DFT results

Within r2SCAN+rVV10, SnMo2S5Se (space group Cm) (-1% biaxial strain in the (001) plane) is found to have a softest optical mode frequency at q = 0 (negative if unstable) of 78.81 1/cm.

Within r2SCAN meta-GGA, EuAcMg2 (space group P4/mmm) is found to have a resistivity–mean free path product along the worst axis of 41.6 ×10⁻¹⁶ Ω m².

LiVO3 (space group R3c) (gap: HSE06, wavelength: 248, period: 100, width: 30, height: 150) was studied in Meep, on r2SCAN with the gap of HSE06, where its wire grid polarizer contrast ratio at 248 nm equals 45.1 dB and its transmittance of the wire-grid polariser at a wavelength of 248 nm equals 34 %.

Within HSE06 hybrid DFT, Hf3Pd2Sn3 (space group P-62m) is found to have an E_f of -0.59 eV atom⁻¹.